DFT results

r2SCAN meta-GGA gives orthorhombic intermetallic Ti₂NbAl₃ (No. 65) a g(E_F) of 0.60 per eV per atom. r2SCAN meta-GGA predicts that Ta4AuAlC2 (P-6m2) has a g(E_F) of 0.33 per eV per atom. r2SCAN meta-GGA gives tetragonal intermetallic Y₆MgIn (No. 123) a g(E_F) of 0.92 per eV per atom. r2SCAN meta-GGA gives Sc4BiS2 (Cmcm) a g(E_F) of 0.38 per eV per atom. r2SCAN meta-GGA predicts that VW8Mo4 (R-3m) has a g(E_F) of 0.38 per eV per atom. r2SCAN meta-GGA gives rhombohedral lanthanum titanium phosphide LaTiP₂ (No. 166) a g(E_F) of 0.56 per eV per atom.